Computed values

With r2SCAN, we obtain for Fe<sub>2</sub>Hf<sub>3</sub> (No. 123) an avg. Bader vol. (Hf) of 16.4 Å³ and an avg. Bader vol. (Fe) of 17.4 Å³.

With r2SCAN, we obtain for Ge<sub>2</sub>IrLa<sub>6</sub> (No. 189) an avg. Bader vol. (La) of 26.1 Å³, an avg. Bader vol. (Ir) of 34.2 Å³ and an avg. Bader vol. (Ge) of 34.0 Å³.

Calculations on AuSe<sub>2</sub>Sn (No. 166) with r2SCAN+rVV10 yield an avg. Bader vol. (Au) of 35.4 Å³, an avg. Bader vol. (Sn) of 20.3 Å³ and an avg. Bader vol. (Se) of 30.1 Å³.

With r2SCAN, we obtain for AtFrO<sub>6</sub>Sr<sub>2</sub> (No. 146) an avg. Bader vol. (Fr) of 37.5 Å³, an avg. Bader vol. (Sr) of 18.1 Å³, an avg. Bader vol. (At) of 11.7 Å³ and an avg. Bader vol. (O) of 17.5 Å³.

Calculations on Al<sub>9</sub>Co<sub>2</sub> (No. 14) with r2SCAN yield an avg. Bader vol. (Co) of 32.6 Å³ and an avg. Bader vol. (Al) of 10.7 Å³.

Calculations on Ba2AgZn (Amm2) with r2SCAN yield an avg. Bader vol. (Ba) of 35.1 Å³, an avg. Bader vol. (Ag) of 38.8 Å³ and an avg. Bader vol. (Zn) of 35.1 Å³.

Calculations on LiCoC4O4 (P-43m) with r2SCAN yield an avg. Bader vol. (Li) of 3.2 Å³, an avg. Bader vol. (Co) of 14.1 Å³, an avg. Bader vol. (C) of 14.4 Å³ and an avg. Bader vol. (O) of 21.9 Å³.

Calculations on Rh4ZnB3 (Pmmm) with r2SCAN yield an avg. Bader vol. (Rh) of 14.3 Å³, an avg. Bader vol. (Zn) of 11.4 Å³ and an avg. Bader vol. (B) of 6.8 Å³.

With r2SCAN, we obtain for wurtzite AlN an avg. Bader vol. (Al) of 3.8 Å³ and an avg. Bader vol. (N) of 17.0 Å³.

Calculations on Ba<sub>3</sub>O<sub>9</sub>PtRuY (No. 12) with r2SCAN yield an avg. Bader vol. (Ba) of 23.1 Å³, an avg. Bader vol. (Y) of 11.6 Å³, an avg. Bader vol. (Pt) of 12.1 Å³, an avg. Bader vol. (Ru) of 9.7 Å³ and an avg. Bader vol. (O) of 13.3 Å³.

With r2SCAN, we obtain for GaSi<sub>7</sub>Ti<sub>4</sub> (No. 119) an avg. Bader vol. (Ti) of 9.9 Å³, an avg. Bader vol. (Ga) of 14.7 Å³ and an avg. Bader vol. (Si) of 16.9 Å³.

Calculations on GeMnPd<sub>5</sub> (No. 123) with r2SCAN yield an avg. Bader vol. (Mn) of 11.2 Å³, an avg. Bader vol. (Pd) of 17.0 Å³ and an avg. Bader vol. (Ge) of 12.4 Å³.

Calculations on Ho<sub>3</sub>Tl<sub>5</sub> (No. 63) with r2SCAN yield an avg. Bader vol. (Ho) of 18.9 Å³ and an avg. Bader vol. (Tl) of 30.5 Å³.

With r2SCAN+rVV10, we obtain for MoSSe (No. 164) an avg. Bader vol. (Mo) of 13.1 Å³, an avg. Bader vol. (Se) of 23.9 Å³ and an avg. Bader vol. (S) of 21.5 Å³.

Calculations on AlBa<sub>2</sub>CrTe<sub>5</sub> (No. 36) with r2SCAN+rVV10 yield an avg. Bader vol. (Ba) of 28.2 Å³, an avg. Bader vol. (Al) of 8.4 Å³, an avg. Bader vol. (Cr) of 13.4 Å³ and an avg. Bader vol. (Te) of 44.4 Å³.

Calculations on As<sub>2</sub>BiLa<sub>6</sub>Te<sub>3</sub> (No. 12) with r2SCAN+rVV10 yield an avg. Bader vol. (La) of 24.3 Å³, an avg. Bader vol. (Bi) of 43.8 Å³, an avg. Bader vol. (As) of 36.6 Å³ and an avg. Bader vol. (Te) of 43.3 Å³.

With r2SCAN, we obtain for Au<sub>11</sub>GeSr (No. 12) an avg. Bader vol. (Sr) of 18.3 Å³, an avg. Bader vol. (Au) of 19.9 Å³ and an avg. Bader vol. (Ge) of 14.5 Å³.

With r2SCAN, we obtain for AuGaMg<sub>6</sub> (No. 139) an avg. Bader vol. (Mg) of 13.7 Å³, an avg. Bader vol. (Au) of 42.9 Å³ and an avg. Bader vol. (Ga) of 34.8 Å³.

Calculations on BaPdSn (No. 14) with r2SCAN yield an avg. Bader vol. (Ba) of 28.8 Å³, an avg. Bader vol. (Pd) of 26.9 Å³ and an avg. Bader vol. (Sn) of 32.1 Å³.

Calculations on LuSc2Pd4Si4 (Immm) with r2SCAN yield an avg. Bader vol. (Lu) of 15.0 Å³, an avg. Bader vol. (Sc) of 10.5 Å³, an avg. Bader vol. (Pd) of 19.1 Å³ and an avg. Bader vol. (Si) of 16.8 Å³.

With r2SCAN+U, we obtain for AcK<sub>2</sub>O<sub>6</sub>Pu (No. 14) an avg. Bader vol. (K) of 19.2 Å³, an avg. Bader vol. (Ac) of 22.0 Å³, an avg. Bader vol. (Pu) of 13.0 Å³ and an avg. Bader vol. (O) of 16.3 Å³.

Calculations on Cd<sub>2</sub>MnO<sub>6</sub>Pu (No. 148) with r2SCAN+U yield an avg. Bader vol. (Cd) of 15.0 Å³, an avg. Bader vol. (Mn) of 6.8 Å³, an avg. Bader vol. (Pu) of 15.5 Å³ and an avg. Bader vol. (O) of 12.3 Å³.

With r2SCAN, we obtain for Cd<sub>2</sub>LiRh (No. 225) an avg. Bader vol. (Li) of 3.5 Å³, an avg. Bader vol. (Rh) of 21.7 Å³ and an avg. Bader vol. (Cd) of 20.5 Å³.

Calculations on Bi<sub>4</sub>Pd<sub>8</sub>Se (No. 25) with r2SCAN yield an avg. Bader vol. (Pd) of 17.9 Å³, an avg. Bader vol. (Bi) of 21.8 Å³ and an avg. Bader vol. (Se) of 21.6 Å³.

Calculations on As<sub>2</sub>PtS<sub>6</sub>Tl<sub>2</sub> (No. 147) with r2SCAN+rVV10 yield an avg. Bader vol. (Tl) of 28.6 Å³, an avg. Bader vol. (Pt) of 15.8 Å³, an avg. Bader vol. (As) of 17.9 Å³ and an avg. Bader vol. (S) of 24.7 Å³.

With r2SCAN+U, we obtain for CaMg<sub>6</sub>O<sub>8</sub>V (No. 123) an avg. Bader vol. (Ca) of 9.6 Å³, an avg. Bader vol. (Mg) of 4.7 Å³, an avg. Bader vol. (V) of 9.8 Å³ and an avg. Bader vol. (O) of 14.2 Å³.

With r2SCAN, we obtain for In<sub>2</sub>Pd<sub>5</sub>Sn (No. 139) an avg. Bader vol. (Pd) of 17.2 Å³, an avg. Bader vol. (In) of 15.6 Å³ and an avg. Bader vol. (Sn) of 17.1 Å³.

Calculations on BaRhSn<sub>4</sub> (No. 63) with r2SCAN yield an avg. Bader vol. (Ba) of 26.2 Å³, an avg. Bader vol. (Rh) of 22.0 Å³ and an avg. Bader vol. (Sn) of 27.0 Å³.

Calculations on SrMgCu2Ga2 (P-3m1) with r2SCAN yield an avg. Bader vol. (Sr) of 20.6 Å³, an avg. Bader vol. (Mg) of 5.8 Å³, an avg. Bader vol. (Cu) of 21.1 Å³ and an avg. Bader vol. (Ga) of 24.2 Å³.

With r2SCAN+rVV10, we obtain for Br<sub>4</sub>GeI<sub>3</sub> (No. 38) an avg. Bader vol. (Ge) of 13.1 Å³, an avg. Bader vol. (I) of 43.4 Å³ and an avg. Bader vol. (Br) of 41.8 Å³.

With r2SCAN, we obtain for Ag<sub>4</sub>Pd<sub>5</sub>Zn (No. 123) an avg. Bader vol. (Pd) of 16.5 Å³, an avg. Bader vol. (Ag) of 15.8 Å³ and an avg. Bader vol. (Zn) of 10.6 Å³.

Calculations on Au<sub>5</sub>Zn<sub>6</sub> (No. 71) with r2SCAN yield an avg. Bader vol. (Au) of 20.6 Å³ and an avg. Bader vol. (Zn) of 12.6 Å³.